{"formula": "SnTe", "sg": "Pnma", "case": "mobile electrons", "xc": "r2SCAN + spin-orbit coupling", "remark": "The undoped crystal's own electrons and holes change the coefficient by 10 μV/K or more up to 10¹⁸ per cm³ at 300 K, up to 10¹⁹ at 600 K and up to 10¹⁹ at 900 K, and the second set's often at heavier doping and lower temperature too. Those values hang on the gap, and on giving electrons and holes the same relaxation time. r2SCAN usually makes a gap too narrow. HSE06 gives these bands a gap of 0.37 eV", "(PF/τ)_max (600 K, abs(S) ≥ 100 μV/K) [×10¹⁰ W/(m K² s)]": 22, "(PF/τ)_max (900 K, abs(S) ≥ 100 μV/K) [×10¹⁰ W/(m K² s)]": 53}